NaTaSeS (P6_3mc); DFT-r2SCAN; theoretical SOC-corrected minimum direct gap: 1.36 eV
Cs2CaZnBi2 (Ibam); r²SCAN+rVV10; theoretical SOC-corrected minimum direct gap: 0.68 eV